Simulation summary

Task: estimate the r2SCAN+rVV10 result for ScAlSiO5 (P21/c).
Answer: magnetic moment per atom 0.00 μB/atom

Q: What does r²SCAN give for tetragonal Ca$_4$InO$_5$ (I4/m)?
A: The Im ε$_{inter}$ at ħω = 3 eV is 0.38 and the Im ε$_{inter}$ at ħω = 5 eV is 1.2.

Q: What does HSE give for cubic Pb$_2$AlNbO$_6$ (Fm$\bar{3}$m) (applied [001]–[110] shear of +2.4%)?
A: The calculated bandgap energy is 3.49 eV.

Q: What does G0W0 from r2SCAN give for monoclinic Mg$_2$Ge$_2$As$_3$P (C2)?
A: The fast impact-ionisation onset E$_{onset}$ (electrons, G0W0) is 4.72 eV, the calculated G0W0 band gap used for the impact ionization rates is 1.98 eV, the onset energy of fast impact ionization for holes (G0W0) is 3.8 eV and the G_0W_0 lifetime τ$_e$ at E − E$_{CBM}$ = 15 eV is 0.46 fs.